Compound  Symmetry  Theory  Result
Cs3PdPb5Te  P21/m  r2SCAN+rVV10  unit cell volume 817.8 Å³; number of atoms in the cell 20
BaSbAsO6  P312  DFT-r2SCAN  volume of the conventional unit cell (9 atoms) 132.3 Å³; volume per atom 14.69 Å³
K2Cd2SnSb  P-6m2  DFT-r2SCAN  cell volume V 211.0 Å³; number of atoms in the cell 6
TiSn3S8  R-3m  DFT-PBEsol  volume of the conventional unit cell (hexagonal axes, 36 atoms) 797.9 Å³; volume per atom 22.16 Å³
K2Na3OsO6  C2/m  DFT-r2SCAN  cell volume V (Z = 2) 342.7 Å³
BeZnS2  I-42d  DFT-r2SCAN  unit-cell volume 269.0 Å³; number of atoms in the cell 16; volume per atom 16.81 Å³
NaLiHgGe  Pnma  DFT-r2SCAN  cell volume (Z = 4) 335.7 Å³
β-MoGe2  I4/mmm  HISS  conventional cell volume (6 atoms) 87.62 Å³
MnFeIn2O6  Ibca  r2SCAN+U  conventional cell volume (80 atoms) 950.4 Å³
La6XeO12  R-3  r2SCAN+rVV10  unit cell volume (hexagonal axes, 57 atoms) 933.7 Å³
rock-salt YSb  Fm-3m  DFT-PBE  unit cell volume 238.9 Å³; number of atoms in the cell 8
In2PAs  Pmn21  GFN1-xTB (tight binding)  unit-cell volume 218.1 Å³; number of formula units Z 2; volume per atom 27.26 Å³